Calculated properties

r2SCAN meta-GGA gives SrSbAs [P3m1, No. 156] a unit cell volume (Z = 1) of 90.46 Å³ and a volume per atom of 30.15 Å³. r2SCAN+SOC gives TiW [I4/mmm] a unit cell volume (16 atoms) of 258.3 Å³. DFT (PBEsol) predicts that Al2Mo [Fm-3m, No. 225] has a unit cell volume of 218.9 Å³, a number of formula units Z of 4 and a volume per atom of 18.24 Å³. r2SCAN meta-GGA gives Hf2ZrGeO8 [I-4] a unit cell volume (Z = 2) of 260.8 Å³ and a volume per atom of 10.87 Å³. PET-OMat-S (machine-learned potential) predicts that TiTaCSi [R3m, No. 160] has a unit cell volume (hexagonal axes, Z = 3) of 163.2 Å³. r2SCAN+rVV10 predicts that Na2MgH4 [I4/mmm, No. 139] has a unit cell volume of 168.6 Å³ and a number of atoms in the cell of 14. PBEsol+D3 gives Sn2Si2Ge3C [Cmm2, No. 35] a unit cell volume (Z = 2) of 335.5 Å³ and a volume per atom of 20.97 Å³. rev-vdW-DF2 gives BiPTe3 [C2/m, No. 12] a unit cell volume (Z = 4) of 618.7 Å³. MACE-MPA-0 (machine-learned potential) predicts that Mg4CuAg [P4/mmm, No. 123] has a unit cell volume of 113.2 Å³ and a number of atoms in the cell of 6. r2SCAN meta-GGA predicts that Ca2NBr [R3m, No. 160] has a unit cell volume (hexagonal axes) of 247.0 Å³ and a number of atoms in the cell of 12. r2SCAN meta-GGA gives Fe2Pd8Ge [C2/m, No. 12] a unit cell volume of 320.5 Å³ and a number of formula units Z of 2. HSE06 hybrid DFT predicts that Li3MgRh4Zn4 [Cm, No. 8] has a unit cell volume (Z = 2) of 325.4 Å³ and a volume per atom of 13.56 Å³. PBE+D3(BJ) gives ScB5P6 [Amm2] a unit cell volume of 372.7 Å³ and a number of formula units Z of 2. DFT (PBEsol) predicts that BeO [Fm-3m, No. 225] has a unit cell volume of 47.16 Å³ and a number of atoms in the cell of 8. vdW-DF3-opt2 gives CaGeSe2 [Fd-3m, No. 227] a unit cell volume (64 atoms) of 1557 Å³ and a volume per atom of 24.32 Å³. r2SCAN meta-GGA predicts that HfNbAsP [P-6m2, No. 187] has a unit cell volume of 143.3 Å³ and a number of atoms in the cell of 8.